Calculated properties

BaCaCu2P2 (P-3m1, no. 164) | r²SCAN | imaginary part of the interband dielectric function at 3 eV 13 | imaginary part of the interband dielectric function at 5 eV 6.4
Mg8PdAu2 (C2/m, no. 12) | r²SCAN | imaginary part of the interband dielectric function at 3 eV 6.7 | imaginary part of the interband dielectric function at 5 eV 2.2
YCu8Ga4 (I4/mmm, no. 139) | r²SCAN | imaginary part of the interband dielectric function at 0.5 eV 103 | imaginary part of the interband dielectric function at 0.75 eV 56 | imaginary part of the interband dielectric function at 1 eV 46 | imaginary part of the interband dielectric function at 1.25 eV 40 | imaginary part of the interband dielectric function at 1.5 eV 27 | imaginary part of the interband dielectric function at 2 eV 15
CsGaSnTe3 (Cmcm, no. 63) | r²SCAN+rVV10 | imaginary part of the interband dielectric function at 3 eV 9.1 | imaginary part of the interband dielectric function at 5 eV 8.6
Ca2LaAg2 (P4/mbm) | r²SCAN | imaginary part of the interband dielectric function at 0.5 eV 68 | imaginary part of the interband dielectric function at 0.75 eV 43 | imaginary part of the interband dielectric function at 1 eV 38 | imaginary part of the interband dielectric function at 1.25 eV 24 | imaginary part of the interband dielectric function at 1.5 eV 17 | imaginary part of the interband dielectric function at 2 eV 13
Hf6MoZn5 (Cmmm, no. 65) | r²SCAN | imaginary part of the interband dielectric function at 3 eV 19 | imaginary part of the interband dielectric function at 5 eV 7.7
RhCu2Au (P4/mmm, no. 123) | r²SCAN | imaginary part of the interband dielectric function at 0.5 eV 129 | imaginary part of the interband dielectric function at 0.75 eV 66 | imaginary part of the interband dielectric function at 1 eV 59 | imaginary part of the interband dielectric function at 1.25 eV 33 | imaginary part of the interband dielectric function at 1.5 eV 23 | imaginary part of the interband dielectric function at 2 eV 19
Ca2InGa6 (P-3m1, no. 164) | r²SCAN | imaginary part of the interband dielectric function at 3 eV 17 | imaginary part of the interband dielectric function at 5 eV 4.3